Simulation summary

Task: estimate the MACE-MPA-0+D3(BJ) (machine-learned potential) result for VMgI4 (P2/m).
Answer: cell volume (Z = 1) 200.2 Å³

Q: What does r2SCAN give for HfAu3 (Pmmn)?
A: The cell volume (8 atoms) is 143.7 Å³ and the volume per atom is 17.96 Å³.

Task: estimate the PBEsol result for Na2BaGeSSe3 (P1).
Answer: cell volume 404.0 Å³, number of formula units Z 2 and volume per atom 25.25 Å³

Q: What does r2SCAN+rVV10 give for Cd2AsBr (Pmc21)?
A: The cell volume (8 atoms) is 236.6 Å³.

Task: estimate the optB88-vdW result for Rh2TaB4 (Immm).
Answer: cell volume 135.1 Å³ and number of atoms in the cell 14

Q: What does PBEsol give for perovskite MnRbF3 (Pm-3m)?
A: The cell volume is 74.44 Å³ and the number of formula units Z is 1.

Q: What does optB88-vdW give for TiGe (P63/mmc)?
A: The cell volume (4 atoms) is 85.96 Å³.

Task: estimate the r2SCAN result for La8AgIn2 (Immm).
Answer: cell volume 711.7 Å³ and number of formula units Z 2

Task: estimate the PBE result for Ag3Rb3As2 (R-3m).
Answer: cell volume (hexagonal axes) 753.4 Å³, number of formula units Z 3 and volume per atom 31.39 Å³

Q: What does r2SCAN give for NiScBC (P4/nmm)?
A: The cell volume is 84.96 Å³ and the number of atoms in the cell is 8.

Q: What does r2SCAN give for Ga6BN2As5 (Cm)?
A: The cell volume is 498.5 Å³ and the number of formula units Z is 2.

Task: estimate the LAK result for PbSrSe2 (P4/mmm).
Answer: cell volume 125.9 Å³ and number of formula units Z 1

Q: What does r2SCAN+rVV10 give for Bi2ZnBa (I4/mmm)?
A: The cell volume (Z = 4) is 505.6 Å³.

Q: What does PBE+U give for WVKO6 (Ima2)?
A: The cell volume is 536.8 Å³ and the number of formula units Z is 4.

Q: What does PBEsol give for rock-salt SrTe?
A: The cell volume is 289.3 Å³, the number of formula units Z is 4 and the volume per atom is 36.17 Å³.

Task: estimate the PBE+D3(BJ) result for BiVTe4 (P-6m2).
Answer: cell volume 161.1 Å³, number of atoms in the cell 6 and volume per atom 26.84 Å³